Computed values

Calculations on tetragonal Pb₂ZrTiO₆ (space group P4mm, tetragonal) with r2SCAN meta-GGA yield a number of 3d electrons per titanium atom in filled states of 2.0, a band center ε_3d − E_VBM of occupied Ti states of -3.38 eV, a number of 2p electrons per oxygen atom in filled states of 4.9 and a band center ε_2p − E_VBM of occupied O states of -2.54 eV.
Calculations on monoclinic Sr₂SiTe₂S₂ (space group P2₁/m, monoclinic) with r2SCAN+rVV10 yield a number of 3p electrons per silicon atom in filled states of 2.4, a number of 5s electrons per tellurium atom in filled states of 1.8, a band center ε_5s − E_VBM of occupied Te states of -10.62 eV, a number of 5p electrons per tellurium atom in filled states of 4.9, a band center ε_5p − E_VBM of occupied Te states of -1.93 eV and a number of 3p electrons per sulfur atom in filled states of 5.0.
Calculations on orthorhombic K₂GaSb₂ (space group Pnma, orthorhombic) with r2SCAN+rVV10 yield a number of 3p electrons per potassium atom in filled states of 6.0, a band center ε_3p − E_VBM of occupied K states of -14.43 eV, a number of 4s electrons per gallium atom in filled states of 1.2, a band center ε_4s − E_VBM of occupied Ga states of -6.33 eV, a number of 4p electrons per gallium atom in filled states of 2.1 and a number of 5s electrons per antimony atom in filled states of 1.6.
With r2SCAN meta-GGA, we obtain for monoclinic Rh₂Al₈Si (space group C2/m, monoclinic) a number of 4d electrons per rhodium atom in filled states of 8.5, a centre of gravity of the occupied Rh 4d states with respect to the Fermi energy of -3.50 eV, a number of 3p electrons per aluminum atom in filled states of 2.1, a centre of gravity of the occupied Al 3p states with respect to the Fermi energy of -4.42 eV, a number of 3p electrons per silicon atom in filled states of 2.8 and a centre of gravity of the occupied Si 3p states with respect to the Fermi energy of -4.20 eV.
With r2SCAN meta-GGA, we obtain for monoclinic Ba₂CaUO₆ (space group P2₁/c, monoclinic) a number of 2p electrons per oxygen atom in filled states of 4.9 and a band center ε_2p − E_VBM of occupied O states of -1.62 eV.
With r2SCAN meta-GGA, we obtain for In4Sn4Bi (space group I4/mmm) a number of 5p electrons per tin atom in filled states of 2.2, a centre of gravity of the occupied Sn 5p states with respect to the Fermi energy of -3.11 eV, a number of 6s electrons per bismuth atom in filled states of 1.8, a centre of gravity of the occupied Bi 6s states with respect to the Fermi energy of -10.81 eV, a number of 6p electrons per bismuth atom in filled states of 3.0 and a centre of gravity of the occupied Bi 6p states with respect to the Fermi energy of -3.00 eV.
Calculations on monoclinic TiCu₃Zn₉ (space group C2/m, monoclinic) with r2SCAN meta-GGA yield a number of 3d electrons per titanium atom in filled states of 3.2, a centre of gravity of the occupied Ti 3d states with respect to the Fermi energy of -1.18 eV, a number of 3d electrons per copper atom in filled states of 9.8, a centre of gravity of the occupied Cu 3d states with respect to the Fermi energy of -3.51 eV, a number of 3d electrons per zinc atom in filled states of 10 and a centre of gravity of the occupied Zn 3d states with respect to the Fermi energy of -7.66 eV.
Calculations on Sc2RhGa8 (space group P4/mmm) with r2SCAN meta-GGA yield a number of 3d electrons per scandium atom in filled states of 2.1, a centre of gravity of the occupied Sc 3d states with respect to the Fermi energy of -2.38 eV, a number of 4d electrons per rhodium atom in filled states of 8.4, a centre of gravity of the occupied Rh 4d states with respect to the Fermi energy of -3.37 eV, a number of 4s electrons per gallium atom in filled states of 1.1 and a centre of gravity of the occupied Ga 4s states with respect to the Fermi energy of -6.74 eV.
Calculations on tetragonal Pt₅GeAs (space group P4/mmm, tetragonal) with r2SCAN meta-GGA yield a number of 5d electrons per platinum atom in filled states of 9.0, a centre of gravity of the occupied Pt 5d states with respect to the Fermi energy of -3.78 eV, a number of 4s electrons per germanium atom in filled states of 1.6, a centre of gravity of the occupied Ge 4s states with respect to the Fermi energy of -9.23 eV, a number of 4p electrons per germanium atom in filled states of 2.6 and a centre of gravity of the occupied Ge 4p states with respect to the Fermi energy of -5.52 eV.
Calculations on orthorhombic Ba₃Ag₄In₄ (space group Immm, orthorhombic) with r2SCAN meta-GGA yield a number of 5p electrons per barium atom in filled states of 6.0, a centre of gravity of the occupied Ba 5p states with respect to the Fermi energy of -13.93 eV, a number of 4d electrons per silver atom in filled states of 9.8, a centre of gravity of the occupied Ag 4d states with respect to the Fermi energy of -4.93 eV, a number of 5s electrons per indium atom in filled states of 1.5 and a centre of gravity of the occupied In 5s states with respect to the Fermi energy of -5.25 eV.
With r2SCAN meta-GGA, we obtain for tetragonal Ti₅PtSb₂ (space group I4/mcm, tetragonal) a number of 5p electrons per antimony atom in filled states of 3.8 and a centre of gravity of the occupied Sb 5p states with respect to the Fermi energy of -3.84 eV.
With r2SCAN+rVV10, we obtain for C16H14N4NiO6S4 (space group P-1) a number of 3d electrons per nickel atom in filled states of 8.7, a band center ε_3d − E_VBM of occupied Ni states of -1.10 eV, a number of 2p electrons per carbon atom in filled states of 2.4, a band center ε_2p − E_VBM of occupied C states of -6.05 eV, a number of 2p electrons per oxygen atom in filled states of 4.5 and a band center ε_2p − E_VBM of occupied O states of -4.91 eV.
Calculations on tetragonal SmMnSi (space group P4/nmm, tetragonal) with r2SCAN meta-GGA yield a number of 5d electrons per samarium atom in filled states of 2.3, a centre of gravity of the occupied Sm 5d states with respect to the Fermi energy of -1.98 eV, a number of 3d electrons per manganese atom in filled states of 5.5, a centre of gravity of the occupied Mn 3d states with respect to the Fermi energy of -3.25 eV, a number of 3p electrons per silicon atom in filled states of 3.3 and a centre of gravity of the occupied Si 3p states with respect to the Fermi energy of -2.60 eV.
With r2SCAN meta-GGA, we obtain for monoclinic BaLaAg₂ (space group P2₁/m, monoclinic) a number of 4d electrons per silver atom in filled states of 9.8 and a centre of gravity of the occupied Ag 4d states with respect to the Fermi energy of -5.08 eV.
Calculations on monoclinic LaAc₅P₆ (space group C2/m, monoclinic) with r2SCAN+rVV10 yield a number of 3p electrons per phosphorus atom in filled states of 3.9 and a band center ε_3p − E_VBM of occupied P states of -1.27 eV.
Calculations on hexagonal PdAg₃Au₂ (space group P6/mmm, hexagonal) with r2SCAN meta-GGA yield a number of 4d electrons per palladium atom in filled states of 9.5, a centre of gravity of the occupied Pd 4d states with respect to the Fermi energy of -2.03 eV, a number of 4d electrons per silver atom in filled states of 9.9, a centre of gravity of the occupied Ag 4d states with respect to the Fermi energy of -4.66 eV, a number of 5d electrons per gold atom in filled states of 9.8 and a centre of gravity of the occupied Au 5d states with respect to the Fermi energy of -4.19 eV.